First-principles data

* monoclinic YPuBr6 [#5]: r2SCAN+rVV10 formation energy from the elements -2.0 eV/atom
* monoclinic Rb2KUF6 [#14]: r2SCAN+U formation energy from the elements -3.3 eV/atom
* trigonal Zr2Ru3Sn [#164]: RPA@r2SCAN formation energy from the elements -0.7 eV/atom
* triclinic diphosphorus trisulfide (P2S3) [#2]: r2SCAN+D3(BJ) formation energy from the elements -0.2 eV/atom [observed: P2S3 (phase not stated): formation enthalpy -80 kJ/mol]
* RhIrSe6 [P-1]: DFT (r2SCAN) formation energy from the elements -0.3 eV/atom
* tetragonal Y2PdCd [#123]: DFT-LDA formation energy from the elements -0.6 eV/atom
* trigonal Li3Y2ScS3Te3 [#157]: PET-MAD-S 1.6 (machine-learned potential) formation energy from the elements -1.8 eV/atom
* tetragonal WNi3Pt4 [#139]: DFT (r2SCAN) formation energy from the elements -0.2 eV/atom
* monoclinic BaLu2Si3O10 [#11]: DFT (r2SCAN) formation energy from the elements -3.4 eV/atom
* Sn3Ge2Si7 [Cm]: optPBE-vdW (remark: doubtful: it includes the strain energy of another functional's geometry) formation energy from the elements 0.1 eV/atom
* monoclinic Ti2FeP [#11]: DFT (r2SCAN) formation energy from the elements -0.7 eV/atom
* Mg3WP3 [Cmcm]: hybrid DFT (HSE06) formation energy from the elements -0.1 eV/atom